First-principles data

According to DFT (PBEsol), the aluminum silicide Al8Si in I4/mmm has a lowest zone-center optical phonon frequency (negative if imaginary) of 123.9 1/cm.